NaO (space group Immm) by HSE => cell volume V 104.7 Å³, number of atoms in the cell 8
Fr2Tl3I5 (space group C2/m) by GGA-PBEsol => cell volume V 965.5 Å³, number of atoms in the cell 20
Ag3Ga (space group Pm-3m) by r²SCAN => cell volume V (Z = 1) 67.75 Å³
moncheite (PtTe2) by PBE+D3(BJ) => cell volume V 72.27 Å³, number of formula units Z 1, volume per atom 24.09 Å³
TlLi2BiCl6 (space group R-3) by GGA-PBEsol => cell volume V (hexagonal axes, Z = 3) 843.6 Å³, volume per atom 28.12 Å³
Sr4Ca3Au2 (space group C2/m) by r²SCAN => cell volume V (18 atoms) 718.3 Å³
Sr2Au2Zn3Si3 (space group C2) by GGA-PBEsol => cell volume V (20 atoms) 389.0 Å³
Li3TaS4 (space group P-43m) by r²SCAN => cell volume V 222.4 Å³, number of atoms in the cell 8